DFT results

With HSE06, we obtain for Ga2 O5 Zn2 (Imm2) a calculated least direct gap of 2.79 eV.